Computed values

Formula  Space group  Method  Energy above the convex hull [meV per atom]  E_coh [eV per atom]  Density of states at the Fermi level [per eV per atom]  Bare Sommerfeld coefficient [mJ/(mol K²)]  Density [g cm⁻³]  Spin-orbit-corrected formation energy per atom [eV per atom]
La2MgPd3Sn4  P-4m2  r²SCAN  17  4.30  0.39  9.3  7.78  -0.804